DFT results

Task: estimate the r2SCAN+rVV10 result for ThGeS in I4/mmm.
Answer: conventional cell volume 267.2 Å³ and number of atoms in the cell 12

Task: estimate the r2SCAN result for SrUO₄ in R-3m.
Answer: volume of the unit cell (hexagonal axes, 18 atoms) 247.0 Å³

Q: What does PBEsol give for orthorhombic AgInSe₂?
A: The cell volume is 437.3 Å³ and the number of atoms in the cell is 16.

Task: estimate the PBEsol result for ZrScAg8 in P4/m.
Answer: volume of the conventional unit cell (Z = 1) 172.6 Å³

Q: What does r2SCAN+rVV10 give for Ba2Sn2Bi in P4/mbm?
A: The unit cell volume is 366.6 Å³, the number of atoms in the cell is 10 and the volume per atom is 36.66 Å³.

Q: What does r2SCAN+rVV10 give for La7AgBr12 in R-3?
A: The unit cell volume (hexagonal axes, 60 atoms) is 2026 Å³.

Task: estimate the PBEsol result for CsLuO₂ in R-3m.
Answer: volume of the unit cell (hexagonal axes) 206.6 Å³ and number of formula units Z 3

Task: estimate the r2SCAN result for ordered Rb₀.₅K₁.₅S in P-4m2.
Answer: conventional cell volume (6 atoms) 212.3 Å³ and volume per atom 35.38 Å³

Q: What does PBEsol give for MoIr₂Zn in P4/mmm?
A: The volume of the unit cell is 56.16 Å³ and the number of atoms in the cell is 4.

Q: What does r2SCAN give for SrScZrN₃ in P4/nmm?
A: The unit-cell volume (12 atoms) is 168.0 Å³.

Task: estimate the HSE06+D3 result for Hg₃AsTe₄I in P6₃mc.
Answer: volume of the conventional unit cell 562.3 Å³ and number of atoms in the cell 18

Task: estimate the rev-vdW-DF2 result for CuGe₂Sn₃O₆ in P4mm.
Answer: unit cell volume 193.6 Å³ and number of formula units Z 1